DFT results

BaMgPtAg (R3m) by r²SCAN => EFG tensor eigenvalue Vzz for Ba -9.80 ×10²¹ V/m², asymmetry parameter of the electric field gradient at Ba 0.00, absolute value of eQV_zz/h at the barium nucleus 55.9 MHz, max. NQR freq. (Ba) 28.0 MHz, EFG tensor eigenvalue Vzz for Mg 2.76 ×10²¹ V/m², asymmetry parameter of the electric field gradient at Mg 0.00
triclinic AgCoF6 (P-1, triclinic) by r²SCAN+U => maximum local magnetic moment 2.97 μB, saturation magnetic polarisation Js 0.00 T, magnetic energy difference ΔE = E_other − EFM (lowest-energy other order) -3 meV per magnetic atom
triclinic TlC3H2S (P-1, triclinic), conduction-band electrons by r²SCAN + SOC => maximum S²σ/τ at 300 K 10 ×10¹⁰ W/(m K² s), maximum S²σ/τ at 600 K 25 ×10¹⁰ W/(m K² s), maximum S²σ/τ at 900 K 35 ×10¹⁰ W/(m K² s)
Pt4Au2Si7 (C2/m) by r²SCAN => Pt 5d electron count per atom (filled states) 8.9, barycentre of the filled part of the Pt 5d band referenced to the Fermi energy -5.27 eV, Au 5d electron count per atom (filled states) 9.6, barycentre of the filled part of the Au 5d band referenced to the Fermi energy -5.08 eV, Si 3p electron count per atom (filled states) 2.7, barycentre of the filled part of the Si 3p band referenced to the Fermi energy -4.79 eV